Simulation summary

B3LYP gives C15 TaV₂ in Fd3̄m, #227 a volume of the unit cell of 362.6 Å³ and a number of atoms in the cell of 24.